Calculated properties

Compound; Symmetry; Method; Result
Ca2PdP; P2_1/m; r²SCAN; "energy above the ground-state hull 120 meV per atom; cohesion energy 3.90 eV/atom; Fermi-level density of states 0.59 per eV per atom; unrenormalised electronic heat capacity coefficient 5.52 mJ/(mol K²); volumetric mass density 3.94 g/cm^3"
calcium diazenide (CaN2); I4/mmm; r²SCAN; "energy above the ground-state hull 0.0 meV per atom; cohesion energy 4.53 eV/atom; Fermi-level density of states 0.09 per eV per atom; unrenormalised electronic heat capacity coefficient 0.63 mJ/(mol K²); volumetric mass density 2.92 g/cm^3"
YMnZn11; C2/m; r²SCAN; "energy above the ground-state hull 28 meV per atom; cohesion energy 2.02 eV/atom; Fermi-level density of states 0.22 per eV per atom; unrenormalised electronic heat capacity coefficient 6.6 mJ/(mol K²); volumetric mass density 7.23 g/cm^3"
Ba8IrPt3; R-3m; r²SCAN+rVV10; "energy above the ground-state hull 21 meV per atom; cohesion energy 4.19 eV/atom; Fermi-level density of states 0.47 per eV per atom; unrenormalised electronic heat capacity coefficient 13.3 mJ/(mol K²); volumetric mass density 5.94 g/cm^3; heat of formation with spin-orbit effects included -0.490 eV/atom"
Sr3Ni2Ga9; Immm; r²SCAN; "energy above the ground-state hull 114 meV per atom; cohesion energy 3.30 eV/atom; Fermi-level density of states 0.42 per eV per atom; unrenormalised electronic heat capacity coefficient 14.0 mJ/(mol K²); volumetric mass density 6.01 g/cm^3"
Y2NbRu3; Cmmm; r²SCAN; "energy above the ground-state hull 17 meV per atom; cohesion energy 5.96 eV/atom; Fermi-level density of states 0.29 per eV per atom; unrenormalised electronic heat capacity coefficient 4.14 mJ/(mol K²); volumetric mass density 8.71 g/cm^3"
Sc3Ni2Ga9; Immm; r²SCAN; "energy above the ground-state hull 29 meV per atom; cohesion energy 3.89 eV/atom; Fermi-level density of states 0.34 per eV per atom; unrenormalised electronic heat capacity coefficient 11.3 mJ/(mol K²); volumetric mass density 6.54 g/cm^3"
SrIrIn; Pnma; r²SCAN; "energy above the ground-state hull 51 meV per atom; cohesion energy 4.22 eV/atom; Fermi-level density of states 0.42 per eV per atom; unrenormalised electronic heat capacity coefficient 2.94 mJ/(mol K²); volumetric mass density 9.18 g/cm^3; heat of formation with spin-orbit effects included -0.424 eV/atom"
Y4CoRh; C2/c; r²SCAN; "energy above the ground-state hull 63 meV per atom; cohesion energy 4.76 eV/atom; Fermi-level density of states 0.57 per eV per atom; unrenormalised electronic heat capacity coefficient 7.98 mJ/(mol K²); volumetric mass density 5.75 g/cm^3"
Sc3Sn; Pm-3m; r²SCAN; "energy above the ground-state hull 7 meV per atom; cohesion energy 4.34 eV/atom; Fermi-level density of states 0.63 per eV per atom; unrenormalised electronic heat capacity coefficient 5.92 mJ/(mol K²); volumetric mass density 4.57 g/cm^3; heat of formation with spin-orbit effects included -0.502 eV/atom"
UNpFeIr; F-43m; r²SCAN; "energy above the ground-state hull 10 meV per atom; cohesion energy 5.78 eV/atom; Fermi-level density of states 0.49 per eV per atom; unrenormalised electronic heat capacity coefficient 4.60 mJ/(mol K²); volumetric mass density 17.75 g/cm^3; heat of formation with spin-orbit effects included -0.382 eV/atom"
Ta6Nb3Au; P2_1/m; r²SCAN; "energy above the ground-state hull 25 meV per atom; cohesion energy 7.09 eV/atom; Fermi-level density of states 0.85 per eV per atom; unrenormalised electronic heat capacity coefficient 20.1 mJ/(mol K²); volumetric mass density 14.5 g/cm^3; heat of formation with spin-orbit effects included -0.054 eV/atom"